Within r²SCAN+rVV10, Bi₂MgO₆(100) deposited on SiO₂(001) (I4̄2d) is found to have a smallest cross-interface atomic separation of 1.65 angstrom. Within r²SCAN+rVV10, CoSn₂(101) deposited on InAs(110) is found to have a smallest cross-interface atomic separation of 2.37 angstrom and an interface dipole barrier of 0.07 eV. NiTe₂(0001) deposited on MgBr₂(0001) was studied in r²SCAN+rVV10, where its smallest cross-interface atomic separation equals 4.03 angstrom and its interface dipole barrier equals 0.22 eV. BaS(100) deposited on In₂O₃(100) was studied in r²SCAN+rVV10, where its smallest cross-interface atomic separation equals 2.45 angstrom. Within r²SCAN+rVV10, P3121 AlPO4(0001) on R-3m Sr3V2O8(0001) is found to have a smallest cross-interface atomic separation of 1.77 angstrom. Zr₃Te(110) deposited on YScO₃(001) was studied in r²SCAN+rVV10, where its smallest cross-interface atomic separation equals 2.03 angstrom and its interface dipole barrier equals 1.27 eV. Within r²SCAN+rVV10, MgCu₂(111) deposited on GeSb₂Te₄(0001) is found to have a smallest cross-interface atomic separation of 2.65 angstrom. Within r²SCAN+rVV10, AlInP₂(001) [zincblende (100)] deposited on AlAs(100), coincidence cell 2 is found to have a min. cross-interface atomic distance of 2.40 angstrom. Within r²SCAN+rVV10, F-43m InP(100) on P-4m2 AlInAs2(001) [zincblende (100)], fit 4 is found to have a min. cross-interface atomic distance of 2.40 angstrom. Within r²SCAN+rVV10, ZrC(100) deposited on NbP(001), coincidence cell 2 is found to have a smallest cross-interface atomic separation of 2.26 angstrom. Mo(110) deposited on GaP(110) was studied in r²SCAN+rVV10, where its smallest cross-interface atomic separation equals 2.39 angstrom and its interface dipole barrier equals 0.20 eV. Ca(110) deposited on LaCrO₃(100) was studied in r²SCAN+rVV10, where its smallest cross-interface atomic separation equals 2.29 angstrom and its interface dipole barrier equals -0.15 eV. Within r²SCAN+rVV10, NiAs(101̄1) deposited on Rb₂PtS₂(011) is found to have a smallest cross-interface atomic separation of 2.23 angstrom and an interface dipole barrier of 2.83 eV. Ti₃AlN(110) deposited on BaSnF₆(011̄2) was studied in r²SCAN+rVV10, where its smallest cross-interface atomic separation equals 2.04 angstrom and its interface dipole barrier equals -0.514 eV. Within r²SCAN+rVV10, YAg(111) deposited on Cu₂CdSiTe₄(001) is found to have a smallest cross-interface atomic separation of 2.76 angstrom and an interface dipole barrier of -1.97 eV. I4/mcm Ir3Si(001) on Pa-3 SrN2O6(100) was studied in r²SCAN+rVV10, where its smallest cross-interface atomic separation equals 1.62 angstrom and its interface dipole barrier equals -0.25 eV.